At the r2SCAN level, Ga₄La₃Ru₄ (space group I4̄3m) shows an imaginary dielectric function ε2 (interband only) at 0.5 eV of 75, an imaginary dielectric function ε2 (interband only) at 0.75 eV of 65, an imaginary dielectric function ε2 (interband only) at 1 eV of 41, an imaginary dielectric function ε2 (interband only) at 1.25 eV of 27, an imaginary dielectric function ε2 (interband only) at 1.5 eV of 22 and an imaginary dielectric function ε2 (interband only) at 2 eV of 15.
According to r2SCAN+rVV10, FIrS (space group R3m) has a Pugh's ratio B/G of 1.93, a compressional wave velocity of 3.46 km/s, a vt of 1.92 km/s, a Debye velocity of 2.14 km/s, a Debye temperature θD of 254 K and a lower limit of lattice thermal conductivity of 0.65 W m⁻¹ K⁻¹.
At the r2SCAN+rVV10 with HSE06 band edges level, a Cd monovacancy in Cd₂SSe (space group P3m1) (site 1b at 1/3 2/3 0.48) (remark: further charges may be stable) shows a no. of unpaired e⁻ (charge +2) of 0.00, a no. of unpaired e⁻ (charge -1) of 1 and a no. of unpaired e⁻ (charge -2) of 0.00.
At the r2SCAN level, Nb₂P₅ (space group Pnma) shows an elastic stiffness constant C44 of 72.4 GPa, an elastic stiffness constant C55 of 75.6 GPa and an elastic stiffness constant C66 of 126 GPa.
At the r2SCAN level, B₄Ti₃W (space group Pm) shows a real part of the dielectric function at 633 nm of 7.9 and an ε2 at 633 nm of 20.
At the r2SCAN+D3(BJ)-ATM+SOC level, Cu₂InRh (space group P4/mmm) (+2.4% uniaxial strain along [001]) shows a N(E) within ~0.2 eV of EF of 0.217 states/eV per atom, a Fermi velocity averaged over the Fermi surface of 7.238 10⁵ m/s, a strain energy of 3.472 meV per atom and an applied uniaxial stress (σ > 0 for tension) of 3.334 GPa.
According to PBEsol, layered perovskite O₄Sr₂V (-1% biaxial strain in the (100) plane) has a N(E) within ~0.2 eV of EF of 0.333 states/eV per atom, a spin polarization P close to the Fermi level of 83.01 %, a largest single-site spin moment (m_max) of 0.740 μ_B, a strain energy of 2.634 meV per atom and a mean biaxial stress (tension positive) of -3.003 GPa.
At the r2SCAN level, Ni₂RhSb (space group P4/mmm) shows a total DOS at the Fermi energy calculated with SOC of 0.52 per eV per atom.
At the rev-vdW-DF2 level, AlGaO₃ (space group Cmc2₁) shows a median photon energy hν for optical transitions of 10.27 eV.
According to Eliashberg theory (on r2SCAN's linear response, with PBEsol's spin-orbit correction), AuCaSi₃ (space group I4mm) (spin-orbit: if heavy) has a superconducting critical temperature Tc from the isotropic Eliashberg equations of 2.4 K, an anisotropic Eliashberg Tc with the r2SCAN functional (incl. SOC correction, if any) of 2.7 K, an electron-phonon coupling parameter λel-ph of 0.60, an α²F-weighted log-average phonon energy from r2SCAN, including any correction for SOC of 16.2 meV, a linear specific heat coefficient γel (r2SCAN, incl. any SOC correction) of 4.54 mJ/(mol K²) and a clean-limit London penetration depth (r2SCAN, with any spin-orbit correction) of 47 nm.
According to HSE06 + spin-orbit coupling, Al0.3125Ga0.6875As0.4375P0.5625/In0.1875Ga0.8125P on AlP(001) has an electron barrier from Al₀.₃₁₂₅Ga₀.₆₈₇₅As₀.₄₃₇₅P₀.₅₆₂₅ into In₀.₁₈₇₅Ga₀.₈₁₂₅P of 0.134 eV, a hole barrier from Al₀.₃₁₂₅Ga₀.₆₈₇₅As₀.₄₃₇₅P₀.₅₆₂₅ into In₀.₁₈₇₅Ga₀.₈₁₂₅P of 0.074 eV, a theoretical bandgap of Al₀.₃₁₂₅Ga₀.₆₈₇₅As₀.₄₃₇₅P₀.₅₆₂₅ of 1.918 eV and a theoretical bandgap of In₀.₁₈₇₅Ga₀.₈₁₂₅P of 2.126 eV.
According to HSE06 fit to orders, Monte Carlo, nickel(II) metaborate (space group C2/c) (transition: Néel) has a Néel point from a fit to magnetic orders with the HSE06 hybrid functional of 12 K.
At the r2SCANh level, Al₃₅As₁₈MoP₁₈ (space group Pm) shows an enthalpy of formation of -0.66 eV atom⁻¹.
According to r2SCAN, Ge-site Hf neighboring a Ge monovacancy in α-quartz germanium oxide (space group P3₁21) (remark: Hf_Ge–v_Ge(-2) can rearrange into a lower defect) has a metastable (2−/3−) triple acceptor level above the valence band of 3.90 eV.
According to r2SCAN, Ir₅RhV₂ (space group P4/mmm) has a bulk modulus K of 337 GPa.
At the HSE06 level, Ge-site B in AlGePSr₂ (space group P2₁/m) shows a (0/−) acceptor level above the valence band of 0.38 eV and a (0/−) acceptor level below the conduction band of 0.30 eV.
According to r2SCAN, Sc3Ni2Ga7 (space group Cmmm) has a R at λ = 450 nm of 49 %, a R at λ = 550 nm of 51 %, a R at λ = 633 nm of 54 % and a R at λ = 650 nm of 55 %.
At the r2SCAN level, Hf-site Ti neighboring Hf-site Y in o-hafnium dioxide (space group Pca2₁) shows a (0/−) acceptor level above the valence band of 0.11 eV, a (−/2−) double acceptor level above the valence band of 3.52 eV and a (2−/3−) triple acceptor level above the valence band of 4.57 eV.
According to r2SCAN, PdSi₂Sr₂ (space group C2/m) has an imaginary dielectric function ε2 (interband only) at 0.5 eV of 55, an imaginary dielectric function ε2 (interband only) at 0.75 eV of 15, an imaginary dielectric function ε2 (interband only) at 1 eV of 14, an imaginary dielectric function ε2 (interband only) at 1.25 eV of 13, an imaginary dielectric function ε2 (interband only) at 1.5 eV of 14 and an imaginary dielectric function ε2 (interband only) at 2 eV of 11.
At the r2SCAN+rVV10 level, La₂Te₆Tl₃U (space group C2/m) shows a theoretical direct band gap of 0.82 eV and a theoretical energy gap including spin-orbit interaction of 0.70 eV.
According to r2SCAN shifted to the HSE06 gap, Ba4Lu6O13 (space group Iba2) has a threshold energy for direct absorption of 1 per micrometer of 4.76 eV, a theoretical offset of the absorption onset above the band gap of 0.97 eV, a threshold energy for direct absorption of 10 per micrometer of 6.02 eV, an α at 589 nm (direct transitions only) of 0.00 per μm and an ideal solar cell efficiency η (thickness L = 0.5 μm, direct absorption) of 0.0 %.
According to r2SCAN, Y6GeTe2S3 (space group C2/m) has a worst-axis ρ0λ of 29.0 ×10⁻¹⁶ Ω m².
At the r2SCAN+rVV10 level, As₂Hg (space group P2₁/c) shows an E_hull of 62 meV per atom, a cohesive energy (E_coh) of 2.23 eV atom⁻¹, a calculated density of 7.34 g/cm³ and an E_form (SOC) of 0.047 eV atom⁻¹.
At the r2SCAN shifted to the HSE06 gap level, Sr10Al2ClF25 (space group Fd-3m) shows a threshold energy for direct absorption of 10 per micrometer of 9.53 eV, an α at 589 nm (direct transitions only) of 0.00 per μm and an ideal solar cell efficiency η (thickness L = 0.5 μm, direct absorption) of 0.0 %.